DFT results

Crystal, Symmetry, System, Theory, Remark, Result
Sn2HfF8, C2/m, -, rev-vdW-DF2, -, E_f -3.1 eV per atom
Ti2CN, P4/mmm, at 600 K, DFT (r2SCAN), -, cutoff frequency for 50% of the phonon heat transport 171 cm-1; cutoff frequency for 90% of the phonon heat transport 358 cm-1
Ag₈ZnGa₆, R3̄, -, DFT (r2SCAN), -, width of the hyperbolic region 0.00 eV; average imaginary part of the interband relative permittivity (800–2500 nm) 65
Fm-3m PrN(100) on P-62m CaAgAs(10-10), -, -, r2SCAN+rVV10, -, interfacial work of separation 1.26 J m-2; shortest interfacial contact distance 2.20 Å; dipole-induced potential shift at the interface -1.41 eV
Pd7Ag, Fm-3m, -, DFT (r2SCAN), -, ω_p 6.17 eV; √⟨v_F²⟩ 4.39 ×10⁵ m/s; ρ_0λ product 7.11 ×10⁻¹⁶ Ω m²; current spin polarisation P -3 %
Sc₂SiSe, I4₁/amd, -, DFT (r2SCAN), -, volume 21 Å³ per atom
PbSnSeTe, R3m, -, revPBE0, -, theoretical minimum vertical band gap 0.886 eV
CoIr2Al3, P4/mmm, -, DFT (r2SCAN), -, "ω_p 4.10 eV; √⟨v_F²⟩ 7.27 ×10⁵ m/s; ρ_0λ product 22.3 ×10⁻¹⁶ Ω m²; ω_p,min 3.16 eV; maximum plasma frequency 4.50 eV; resistivity × MFP along the best axis 18.1 ×10⁻¹⁶ Ω m²"
Ca₅Cu₂Ag, I4/mcm, -, DFT (r2SCAN), -, ⟨V_Bader⟩(Ca) 17.9 Å3; ⟨V_Bader⟩(Cu) 36.7 Å3; ⟨V_Bader⟩(Ag) 58.3 Å3
Cu₂MgO₄, Fd3̄m, -, DFT (r2SCAN), -, Curie–Weiss temperature 293 K
FrCmPo₂, R3̄m, -, r2SCAN+rVV10 shifted to the HSE06 gap, -, refractive index at 589 nm (E ⊥ c) 3.45; refractive index for 589 nm light polarised parallel to the c-axis 3.10
half-Heusler ScPtSb, F-43m, "neutral Sb vacancy, Sb-rich", DFT (r2SCAN), ends as Pt on Sb's site beside a vacancy of Pt, formation energy E_f 4.2 eV
Cr3N2, I4/mmm, -, DFT (r2SCAN), -, "ω_p 2.13 eV; √⟨v_F²⟩ 4.23 ×10⁵ m/s; ρ_0λ product 49.1 ×10⁻¹⁶ Ω m²; ω_p,min 1.21 eV; maximum plasma frequency 2.47 eV; resistivity × MFP along the best axis 37.0 ×10⁻¹⁶ Ω m²"
Pu2SeF4, R-3m, -, r2SCAN+U, -, net magnetization 0.0 μB/atom
RbErO₂(0001) (R3̄m)/InSe(0001) (P6₃/mmc) stack, -, -, r2SCAN+rVV10, -, interfacial work of separation 0.296 J m-2; shortest interfacial contact distance 3.64 Å; dipole-induced potential shift at the interface -2.65 eV
AgPdF6, P-1, -, DFT (r2SCAN), -, average frequency weighted by the Ag partial VDOS 143 cm-1; average frequency weighted by the Pd partial VDOS 270 cm-1; average frequency weighted by the F partial VDOS 307 cm-1